## Y₂SiTe [R3̄m, rhombohedral]
r2SCAN results
unit cell volume (hexagonal axes, Z = 3): 331.1 Å³

## HfH₂SeS [C2/m, monoclinic]
SevenNet-0+D3(BJ) (machine-learned potential) results
unit cell volume: 335.3 Å³
number of formula units Z: 4

## gamma''-NbNi₃ [I4/mmm, tetragonal]
r2SCAN results
unit cell volume: 96.40 Å³
number of formula units Z: 2
volume per atom: 12.05 Å³

## Li₂NbBiO₆ [R3, rhombohedral]
SevenNet-l3i5 (machine-learned potential) results
unit cell volume (hexagonal axes): 371.7 Å³
number of atoms in the cell: 30
volume per atom: 12.39 Å³

## KYO₂ [P6₃/mmc, hexagonal]
PBEsol results
unit cell volume (8 atoms): 125.9 Å³

## MnGe [Pm-3m]
r2SCAN results
unit cell volume (2 atoms): 32.53 Å³

## Sc₃Co₂RhPt₆ [C2/m, monoclinic]
MACE-MPA-0 (machine-learned potential) results
unit cell volume (Z = 2): 370.4 Å³
volume per atom: 15.43 Å³

## GaAl3As2P2 [Pm]
SevenNet-0 (machine-learned potential) results
unit cell volume: 177.1 Å³
number of formula units Z: 1